Formula & Space group & Method & Remark & Result \\
\hline
VH4O2I2 & C2/m & r2SCAN meta-GGA & - & volume of the conventional unit cell 347.6 Å³; number of atoms in the cell 18 \\
Ga$_2$AlN$_2$As & P6$_3$mc, no. 186 & rev-vdW-DF2 & - & volume of the unit cell 184.3 Å³; number of formula units Z 2 \\
Bi3AsSeTe5 & Cm & r2SCAN meta-GGA & - & cell volume V (Z = 2) 668.8 Å³; volume per atom 33.44 Å³ \\
RbBaSb & P63/mmc & DFT (PBEsol) & - & cell volume V (6 atoms) 237.6 Å³ \\
Ba3Mg2Cu2P4 & P-3m1 & r2SCAN meta-GGA & - & unit cell volume (11 atoms) 265.3 Å³ \\
Mg$_4$GeSe$_5$ & I4/m, no. 87 & r²SCAN+rVV10 & - & volume of the conventional unit cell 415.0 Å³; number of atoms in the cell 20 \\
InAl$_2$P$_2$As & Cm, no. 8 & DFT (PBEsol) & - & volume of the conventional unit cell (Z = 2) 272.8 Å³ \\
Fe$_3$Co$_4$ & Fmmm, no. 69 & DFT (PBEsol) & - & volume of the unit cell (28 atoms) 301.4 Å³; volume per atom 10.77 Å³ \\
zirconium tritelluride (ZrTe$_3$) & P2$_1$/m, no. 11 & DFT (PBE) & - & volume of the conventional unit cell (8 atoms) 247.7 Å³ \\
Zr3Pd2Cu & Cmmm & SevenNet-l3i5 (machine-learned potential) & doubtful: it relaxed to a cell whose proportions differ from the given one's by over 8% & unit cell volume 221.6 Å³; number of atoms in the cell 12 \\
Ca$_3$C$_3$Cl$_2$ & Cmcm, no. 63 & r2SCAN meta-GGA & - & unit cell volume (32 atoms) 591.7 Å³ \\
BeZn$_3$S$_4$ & P-4m2, no. 115 & r2SCAN meta-GGA & - & conventional cell volume 145.7 Å³; number of atoms in the cell 8 \\
Ti$_5$Ta$_4$Co & P4/mmm, no. 123 & EAM (force field) & doubtful: it relaxed to a cell whose proportions differ from the given one's by over 8% & unit cell volume 171.8 Å³; number of atoms in the cell 10 \\
Ru$_3$PtGeSi$_3$ & P4mm, no. 99 & r2SCAN meta-GGA & - & cell volume 105.2 Å³; number of atoms in the cell 8; volume per atom 13.15 Å³ \\
FeNi$_3$Be$_3$Si & R3, no. 146 & DFT (PBEsol) & - & conventional cell volume (hexagonal axes) 227.0 Å³; number of formula units Z 3; volume per atom 9.460 Å³ \\
AuZr$_5$N$_3$ & P4/mmm, no. 123 & DFT (PBE) & - & volume of the unit cell (Z = 1) 136.5 Å³; volume per atom 15.17 Å³ \\